DFT results

r2SCAN+rVV10 run on BaSbO2At (Cmcm, orthorhombic) finished: hole effective mass along the c axis = 1.4 m_0, hole effective mass along [100] = 1.9 m_0, effective mass of holes in the b direction = 12 m_0
DFT (r2SCAN) run on PaLaSr2N4 (P2/m, monoclinic) finished: hole mass 6° off [10−1] = 0.41 m_0, hole mass 6° off [101] = 3.2 m_0, effective mass of holes in the b direction = 4.2 m_0
DFT (r2SCAN) run on Ag2V3PoS6 (P-62m) finished: hole eff. mass (ab plane) = 0.84 m_0, hole effective mass along the c axis = 2.1 m_0
r2SCAN+U run on Co2BiBP2O10 (P21/m, monoclinic) finished: effective mass of holes in the b direction = 8.0 m_0, effective hole mass along a direction tilted 2° from the c axis = 10 m_0, effective mass of holes at 2° to the bc-plane normal = 13 m_0
r2SCAN+rVV10 run on Na2K3RbCl6 (C2/m, monoclinic) finished: effective mass of holes at 4° to the bc-plane normal = 4.2 m_0, effective mass of holes in the b direction = 5.1 m_0, effective hole mass along a direction tilted 4° from the c axis = 5.2 m_0
r2SCAN+U+rVV10 run on CoPdBr4 (C2/c) finished: valence-band hole effective mass at an angle of 9° to the reciprocal axis c* = 1.7 m_0, hole effective mass mh* at 9° from [100] = 8.3 m_0, effective mass of holes in the b direction = 14 m_0
DFT (r2SCAN) run on Sr8Cr3N8 (C2/m) finished: effective mass of holes in the b direction = 1.9 m_0, hole effective mass mh* at 4° from [100] = 3.1 m_0, valence-band hole effective mass at an angle of 4° to the reciprocal axis c* = 4.0 m_0
DFT (r2SCAN) run on InScRb2O4 (P-3m1, trigonal) finished: hole eff. mass (ab plane) = 3.0 m_0, hole effective mass along the c axis = 36 m_0
DFT (r2SCAN) run on NpPm2N4 (Pbam, orthorhombic) finished: hole effective mass along [100] = 5.2 m_0, effective mass of holes in the b direction = 6.1 m_0
r2SCAN+U run on Cu2Mn3SnP6O24 (P1, triclinic) finished: hole mass 9° off [101] = 2.3 m_0, hole mass 9° off [110] = 3.4 m_0, hole mass 9° off [011] = 6.4 m_0
DFT (r2SCAN) run on BaCuTe2O6 (C2/c, monoclinic) finished: effective mass of holes in the b direction = 48 m_0
r2SCAN+rVV10 run on C14H26NiO6 (P-1) finished: hole mass 2° off [1−11] = 15 m_0, hole effective mass mh* at 23° from [100] = 28 m_0
DFT (r2SCAN) run on VSrTeO6 (P312, trigonal) finished: hole eff. mass (ab plane) = 4.8 m_0, hole effective mass along the c axis = 25 m_0
DFT (r2SCAN) run on AgZn2F6 (P42/mnm) finished: hole eff. mass (ab plane) = 44 m_0, hole effective mass along the c axis = 16 m_0
r2SCAN+rVV10 run on Fr3Sb2Br9 (P-3m1, trigonal) finished: hole eff. mass (ab plane) = 2.0 m_0, hole effective mass along the c axis = 0.43 m_0
r2SCAN+rVV10 run on Er2SiAt2 (P-3m1) finished: hole eff. mass (ab plane) = 0.48 m_0, hole effective mass along the c axis = 4.7 m_0
r2SCAN+rVV10 run on C11H15N3O3 (P-1) finished: hole effective mass along [100] = 4.8 m_0
DFT (r2SCAN) run on BaSrGeO4 (P21/m) finished: effective mass of holes in the b direction = 1.3 m_0, hole mass 9° off [101] = 11 m_0
DFT (r2SCAN) run on TiEuSrO4 (I4mm, tetragonal) finished: hole eff. mass (ab plane) = 20 m_0
DFT (r2SCAN) run on NaZn3H2As3O12 (C2/c, monoclinic) finished: effective mass of holes in the b direction = 1.7 m_0, effective hole mass along a direction tilted 12° from the c axis = 1.7 m_0, effective mass of holes at 12° to the bc-plane normal = 8.2 m_0
r2SCAN+rVV10 run on NpHg3Se2Cl6 (C2/m, monoclinic) finished: effective mass of holes at 2° to the bc-plane normal = 2.1 m_0, effective hole mass along a direction tilted 2° from the c axis = 4.0 m_0, effective mass of holes in the b direction = 4.1 m_0
r2SCAN+rVV10 run on C8H11N9O5 (P21/m, monoclinic) finished: hole effective mass along the c axis = 4.5 m_0, effective mass of holes in the b direction = 8.7 m_0, mh* (⊥ bc plane) = 32 m_0
r2SCAN+rVV10 run on K2TlRhCl6 (R-3) finished: hole eff. mass (ab plane) = 4.0 m_0, hole effective mass along the c axis = 3.5 m_0
r2SCAN+rVV10 run on InCaRbBr6 (P-31c, trigonal) finished: hole eff. mass (ab plane) = 14 m_0, hole effective mass along the c axis = 5.5 m_0
r2SCAN+U run on NiKAsO4 (R-3, rhombohedral) finished: hole eff. mass (ab plane) = 8.2 m_0
DFT (r2SCAN) run on ZrNi2K2S4 (P-1, triclinic) finished: effective mass of holes at 20° to the b-axis = 0.29 m_0, hole effective mass mh* at 5° from [100] = 3.5 m_0, mh* (⊥ ab plane) = 30 m_0
r2SCAN+U+rVV10 run on VAgBr4 (C2/c, monoclinic) finished: effective mass of holes in the b direction = 1.5 m_0, valence-band hole effective mass at an angle of 4° to the reciprocal axis c* = 2.6 m_0, hole effective mass mh* at 4° from [100] = 3.5 m_0
DFT (r2SCAN) run on HfCr3GaSe8 (R3m, rhombohedral) finished: hole eff. mass (ab plane) = 2.0 m_0, hole effective mass along the c axis = 2.4 m_0
DFT (r2SCAN) run on Na5Er4Si4O16F (I-4) finished: hole eff. mass (ab plane) = 20 m_0, hole effective mass along the c axis = 4.3 m_0
r2SCAN+rVV10 run on In2Ag2Te3S (C2, monoclinic) finished: hole effective mass mh* at 9° from [100] = 0.26 m_0, effective mass of holes in the b direction = 0.76 m_0, valence-band hole effective mass at an angle of 9° to the reciprocal axis c* = 1.1 m_0
DFT (r2SCAN) run on ZnNa2PH (P21/m, monoclinic) finished: effective mass of holes in the b direction = 0.17 m_0, effective hole mass along a direction tilted 2° from the c axis = 4.8 m_0, effective mass of holes at 2° to the bc-plane normal = 28 m_0
r2SCAN+U run on SrMn3P3O12 (Imma, orthorhombic) finished: hole effective mass along the c axis = 4.6 m_0, hole effective mass along [100] = 7.2 m_0